Computed values

Q: What does r2SCAN+U give for Bi5Fe2O12 [#12]?
A: The Bi phonon band center is 108 cm^-1, the Fe phonon band center is 242 cm^-1 and the O phonon band center is 342 cm^-1.

Q: What does DFT (r2SCAN) give for BaAg2Ge2 [#139]?
A: The ρ(300 K) is 17.0 μΩ cm.

Task: estimate the r2SCAN shifted to the HSE06 gap result for RbBi(SeO4)2 [#147].
Answer: n(E ⊥ c) at 589 nm 1.79 and c-axis refractive index at 589 nm 1.84

Q: What does r2SCAN+rVV10 give for Cs5TaO4F2 [#38]?
A: The me* is 0.56 mₑ.